First-principles data

With vdW-DF-C09, we obtain for the (100) facet of tetragonal HfNi8 [I4/mmm, tetragonal] (7.6 Å film) a theoretical band gap of 0.00 eV.

With DFT-HSE06, we obtain for CsCe(BO3)(CN2) [P-1] a theoretical band gap of 2.43 eV.

With DFT-r2SCAN, we obtain for Mg3Au4Sn [Im-3m] a theoretical band gap of 0.00 eV.

Calculations on rhombohedral NaLaZr2O6 [R3, rhombohedral] (-1.5% uniaxial strain along [1-100]) with DFT-HSE06 yield a theoretical band gap of 5.53 eV.

Calculations on orthorhombic BaSrPb2Br8 [Pmmm, orthorhombic] with DFT-HSE06 yield a theoretical band gap of 3.53 eV.

With DFT-r2SCAN, we obtain for monoclinic La8Co4Ag [C2/m, monoclinic] a theoretical band gap of 0.00 eV.

Calculations on VTaSiC3 [P3m1] (-0.5% uniaxial strain along [1-100]) with optB88-vdW yield a theoretical band gap of 0.00 eV.

Calculations on rhombohedral CaBiO3 [R-3, rhombohedral] with DFT-r2SCAN yield a theoretical band gap of 0.00 eV.